Within DD-RSH-CAM, S vacancy in CuGaTeS (Cc) is found to have a transition level above valence band (+2/0) of 0.27 eV, a transition level below conduction band (+2/0) of 1.72 eV, a transition level above valence band (0/-1) of 1.25 eV, a transition level below conduction band (0/-1) of 0.74 eV, a transition level above valence band (-1/-2) of 1.31 eV and a transition level below conduction band (-1/-2) of 0.68 eV. Within r²SCAN, AgGa$_5$Se$_4$S$_4$ (P$\bar{4}$2m, No. 111) (T/K = 600) is found to have a frequency below which heat is carried (50%) of 34 cm-1 and a frequency below which heat is carried (90%) of 99 cm-1. the CdZnO (12.5% Cd)/MgZnO (18.75% Mg) heterojunction (substrate: ZnO(10$\bar{1}$0)) was studied in HSE06 + SOC, where its electron barrier from the first layer into the second equals 0.494 eV, its calculated first layer's gap equals 2.15 eV and its calculated second layer's gap equals 2.84 eV. LaCuAl3 (I4mm) was studied in r²SCAN, where its electrons per atom (filled shells, Al 3p) equals 2.2 and its band centre from the Fermi level (filled shells, Al 3p) equals -2.92 eV.